AlBP2 (space group Pmn21) was studied in HSE06, where its unit cell volume (8 atoms) equals 125.0 Å³. CeOTe (space group F-43m) was studied in PBE+D3(BJ), where its unit cell volume (Z = 4) equals 297.7 Å³ and its volume per atom equals 24.81 Å³. CaMgCu2P2 (space group P-3m1) was studied in r²SCAN, where its unit cell volume (6 atoms) equals 100.0 Å³ and its volume per atom equals 16.67 Å³. Within r²SCAN, RbLiHfF6 (space group F-43m) is found to have a unit cell volume of 556.9 Å³ and a number of atoms in the cell of 36. Within r²SCAN+U, Ba3Ni6V2O8(AsO4)4 (space group P1) is found to have a unit cell volume of 500.8 Å³, a number of atoms in the cell of 39 and a volume per atom of 12.84 Å³. CaPd2Sn (space group R-3m) was studied in r²SCAN, where its unit cell volume (hexagonal axes) equals 256.2 Å³ and its number of formula units Z equals 3. La3In2Ga2 (space group C2/m) was studied in PBEsol, where its unit cell volume (14 atoms) equals 386.6 Å³ and its volume per atom equals 27.61 Å³. ordered MgS0.125Se0.5Te0.375 (space group P3m1) was studied in PET-OMat-S (machine-learned potential), where its unit cell volume equals 465.4 Å³, its number of atoms in the cell equals 16 and its volume per atom equals 29.09 Å³. Within r²SCAN, Ru4IrCoSi2 (space group P-4m2) is found to have a unit cell volume (8 atoms) of 106.4 Å³ and a volume per atom of 13.31 Å³. YV2Sn2 (space group I4/mmm) was studied in r²SCAN, where its unit cell volume (10 atoms) equals 208.0 Å³. Within HSE06, Ti2TaNbRu4 (space group P4/mmm) is found to have a unit cell volume of 119.2 Å³ and a number of formula units Z of 1. Within PBEsol, MgGaAsSe (space group Pmn21) is found to have a unit cell volume (8 atoms) of 195.7 Å³. AgScGeS4 (space group I-4) was studied in r²SCAN, where its unit cell volume (Z = 2) equals 353.0 Å³. Within PBEsol, ordered Hg0.6Cd0.4Se (space group R3m) is found to have a unit cell volume (hexagonal axes, 30 atoms) of 856.9 Å³. Dy2ZrS5 (space group Pnma) was studied in HSE06, where its unit cell volume (Z = 4) equals 644.2 Å³. Within PBEsol, Fe3AlSn2 (space group P6/mmm) is found to have a unit cell volume of 97.46 Å³ and a number of atoms in the cell of 6. Within r²SCAN, InBTeF4 (space group F-43m) is found to have a unit cell volume of 431.1 Å³ and a number of atoms in the cell of 28. Zr3S2Se4 (space group P-3m1) was studied in GFN1-xTB (tight binding) (remark: doubtful: it relaxed to a cell whose proportions differ from the given one's by over 8%), where its unit cell volume (9 atoms) equals 211.2 Å³ and its volume per atom equals 23.47 Å³. Within SevenNet-l3i5+D3(BJ) (machine-learned potential), BaLiTeF (space group P4/nmm) is found to have a unit cell volume (8 atoms) of 193.1 Å³. 1T-titanium ditelluride (space group P-3m1) was studied in rVV10, where its unit cell volume (3 atoms) equals 84.24 Å³. Within LDA, KYIn2I3Cl3 (space group P1) (remark: doubtful: it relaxed to a cell whose proportions differ from the given one's by over 8%) is found to have a unit cell volume (Z = 1) of 340.2 Å³. Within r²SCAN+rVV10, Ba2S3 (space group I41md) is found to have a unit cell volume (20 atoms) of 569.4 Å³. Within r²SCAN, NbWC2 (space group Pmm2) is found to have a unit cell volume (Z = 3) of 132.1 Å³ and a volume per atom of 11.00 Å³. ordered In0.75Ga0.25As (space group Pmm2) was studied in MACE-MPA-0 (machine-learned potential), where its unit cell volume (8 atoms) equals 225.9 Å³.